1. Ba₃MgGe₂O₈ [P3̄, no. 147]: r2SCAN shifted to the HSE06 gap direct-transition absorption onset at α = 1 × 10⁴ cm⁻¹ 5.95 eV, theoretical offset of the absorption onset above the band gap 0.22 eV, direct-transition absorption onset at α = 10 × 10⁴ cm⁻¹ 6.67 eV, absorption coefficient at 589 nm from direct transitions 0.00 per μm, theoretical maximum power conversion efficiency of a 0.5 μm thick solar cell from direct absorption 0.0 %